Calculated properties

r²SCAN+rVV10 with HSE06 band edges run on tetragonal OsAl2(110) on an orthorhombic antimony selenide (100) substrate finished: valence offset (film less substrate) = 0.19 eV, conduction offset (film less substrate) = -0.12 eV
r²SCAN+rVV10 with HSE06 band edges run on tetragonal AgLaOS(001) on a cubic SiGe(110) substrate finished: valence offset (film less substrate) = -0.282 eV, conduction offset (film less substrate) = 1.10 eV
r²SCAN+rVV10 with HSE06 band edges run on tetragonal magnesium fluoride (100) on a rhombohedral barium hexafluorogermanate (01-12) substrate, coincidence cell 2 finished: valence offset (film less substrate) = -0.736 eV, conduction offset (film less substrate) = 0.340 eV
r²SCAN+rVV10 with HSE06 band edges run on Fm-3m CaF2(111) on Fm-3m ThO2(111) finished: valence offset (film less substrate) = -2.58 eV, conduction offset (film less substrate) = 0.879 eV
r²SCAN+rVV10 with HSE06 band edges run on cubic calcium fluoride (111) on a silica(110) (I-42d) substrate finished: valence offset (film less substrate) = -0.97 eV, conduction offset (film less substrate) = 0.69 eV
r²SCAN+rVV10 with HSE06 band edges run on P-4m2 AlGaAs2(100) [zincblende (110)] on I-43m Li3NbO4(110) finished: valence offset (film less substrate) = 3.38 eV, conduction offset (film less substrate) = -0.357 eV
r²SCAN+rVV10 with HSE06 band edges run on P-43m Cu3NbSe4(110) on P-4m2 AlGaAs2(112) [zincblende (110)] finished: valence offset (film less substrate) = -0.37 eV, conduction offset (film less substrate) = 0.03 eV
r²SCAN+rVV10 with HSE06 band edges run on cubic aluminum phosphide (110) on a rhombohedral barium orthovanadate (01-15) substrate finished: valence offset (film less substrate) = 3.20 eV, conduction offset (film less substrate) = 0.13 eV
r²SCAN+rVV10 with HSE06 band edges run on cubic germanium telluride (100) on a cubic copper tantalum telluride (100) substrate finished: valence offset (film less substrate) = 0.96 eV, conduction offset (film less substrate) = -0.39 eV
r²SCAN+rVV10 with HSE06 band edges run on Fm-3m CsF(100) on Fddd SrN6(011), fit 2 finished: valence offset (film less substrate) = -0.641 eV, conduction offset (film less substrate) = 1.79 eV
r²SCAN+rVV10 with dielectric-dependent hybrid r²SCAN band edges run on tetragonal copper aluminum diselenide (110) on a tetragonal zinc germanium arsenide (110) substrate (remark: not checked against measurements) finished: valence offset (film less substrate) = -0.81 eV, conduction offset (film less substrate) = 0.78 eV
r²SCAN+rVV10 with HSE06 band edges run on cubic lithium chloride (100) on a cubic nickel oxide (100) substrate finished: valence offset (film less substrate) = -1.96 eV, conduction offset (film less substrate) = 1.30 eV